{"compound": "KNaCu2S2", "space_group": "Imm2", "method": "hybrid DFT (HSE06)", "KCuS–NaCuS mixing energy (P63/mmc endmembers as reference) [meV/atom]": 21.78}